[PET-OMAD-S (machine-learned potential)] monoclinic TaIr5 in C2/m: cell volume (Z = 2) = 174.1 Å³
[PET-OMat-S+D3(BJ) (machine-learned potential)] monoclinic Al2S2ClBr in Cm: cell volume (12 atoms) = 296.9 Å³
[SevenNet-l3i5 (machine-learned potential)] PtPd2NiSi4 in Pm: cell volume (Z = 1) = 115.3 Å³
[SevenNet-0 (machine-learned potential)] Fe2PtPd in Pmmm: unit-cell volume = 55.30 Å³, number of formula units Z = 1, volume per atom = 13.83 Å³
[r²SCAN+rVV10] Pb2HfS4 in Pbam: conventional cell volume = 342.6 Å³, number of atoms in the cell = 14
[revTPSS] hexagonal KBeP in P6_3/mmc: unit cell volume (Z = 2) = 125.4 Å³, volume per atom = 20.90 Å³
[r²SCAN+rVV10] monoclinic K2Sr3I8 in C2/m: conventional cell volume = 1266 Å³, number of atoms in the cell = 26, volume per atom = 48.68 Å³
[r²SCAN+rVV10] hexagonal ordered ZrI0.5Br1.5 in P-6m2: cell volume V = 316.3 Å³, number of atoms in the cell = 12
[DFT-PBE] rhombohedral InSc5N6 in R32: unit cell volume (hexagonal axes, 36 atoms) = 498.0 Å³
[DFT-r2SCAN] orthorhombic Mg2SnN in Pbcm: volume of the unit cell = 272.0 Å³, number of formula units Z = 4
[DFT-r2SCAN] tetragonal Rb2SrTa2O7 in I4/mmm: volume of the unit cell = 361.0 Å³, number of formula units Z = 2
[DFT-r2SCAN] monoclinic Ni3Sn2Bi2 in C2/m: cell volume V = 270.4 Å³, number of atoms in the cell = 14
[DFT-r2SCAN] rocksalt lutetium nitride: unit-cell volume (8 atoms) = 106.3 Å³, volume per atom = 13.29 Å³
[MACE-MPA-0 (machine-learned potential)] monoclinic HFeO2 in Cm (remark: doubtful): conventional cell volume (8 atoms) = 77.08 Å³, volume per atom = 9.634 Å³
[DFT-PBEsol] orthorhombic SrAu2ZnAl in F222: volume of the conventional unit cell = 419.2 Å³, number of atoms in the cell = 20, volume per atom = 20.96 Å³
[DFT-PBEsol] cubic KBaTi2O6 in Fm-3m: unit cell volume = 490.8 Å³, number of atoms in the cell = 40, volume per atom = 12.27 Å³